DFT results

compound	symmetry	functional	result
La2Cu4AuSi3	P-4m2, no. 115	r2SCAN	width of hyperbolic range 0.00 eV; mean interband ε2 from 800 to 2500 nm 35
TmCoC2	Amm2, no. 38	r2SCAN	plasma frequency 2.35 eV; rms Fermi velocity 2.58 ×10⁵ m/s; resistivity times mean free path 24.7 ×10⁻¹⁶ Ω m²; lowest plasma frequency 2.07 eV; highest plasma frequency 2.73 eV; resistivity times mean free path along best axis 17.5 ×10⁻¹⁶ Ω m²
half-Heusler TiRhBi	-	r2SCAN	shear modulus 45.8 GPa; Young's modulus 124 GPa; Poisson ratio 0.35; density 9.88 g/cm³; hydrostatic bulk modulus 138 GPa; universal anisotropy index 0.01
KMnHP3O10	P-1, no. 2	r2SCAN+U shifted to the HSE06 gap	refractive index at long wavelengths 1.62; electronic permittivity 2.62; refractive index at 589 nm 1.65; birefringence at long wavelengths 0.110; birefringence at 589 nm 0.143; Abbe number 20